DFT (r2SCAN) run on SrYAl4 [F-43m, No. 216] finished: principal component of the electric field gradient at the strontium site = 0.00 ×10²¹ V/m², principal component of the electric field gradient at the yttrium site = 0.00 ×10²¹ V/m², principal component of the electric field gradient at the aluminum site = 1.03 ×10²¹ V/m², asymmetry parameter η of the Al EFG tensor = 0.00, absolute value of eQV_zz/h at the aluminum nucleus = 3.65 MHz, max. NQR freq. (Al) = 1.09 MHz
DFT (r2SCAN) run on Ag5InF8 [I-4, No. 82] finished: principal component of the electric field gradient at the indium site = 1.99 ×10²¹ V/m², asymmetry parameter η of the In EFG tensor = 0.00, absolute value of eQV_zz/h at the indium nucleus = 37.2 MHz, max. NQR freq. (In) = 6.20 MHz